rhodochrosite (manganous carbonate) (space group R-3c, rhombohedral) was studied in r2SCAN+U, at 300 K with vibrations, where its cell volume (hexagonal axes, 30 atoms) equals 314.4 Å³ and its volume per atom equals 10.48 Å³.

Within rev-vdW-DF2, Rh₃InBi₂ intermetallic (space group P6/mmm, hexagonal) is found to have a conventional cell volume (Z = 1) of 126.5 Å³ and a volume per atom of 21.08 Å³.

NaIBr2 (space group R-3m) was studied in PET-OMat-S (machine-learned potential), where its conventional cell volume (hexagonal axes) equals 476.9 Å³ and its number of atoms in the cell equals 12.

Within r2SCAN+rVV10, cubic tripotassium bismuthide is found to have a unit cell volume of 620.2 Å³ and a number of atoms in the cell of 16.